Simulation summary

Within DFT-r2SCAN, Y2Zn2Al (Immm, no. 71) is found to have a plasma energy ħω_p of 4.05 eV, a √⟨v_F²⟩ of 4.24 ×10⁵ m/s, a product of electrical resistivity ρ and carrier mean free path λ of 13.9 ×10⁻¹⁶ Ω m², a smallest intraband plasma frequency of 2.86 eV, a largest intraband plasma frequency of 4.76 eV and a product of resistivity and electron mean free path along the most favourable axis of 9.59 ×10⁻¹⁶ Ω m².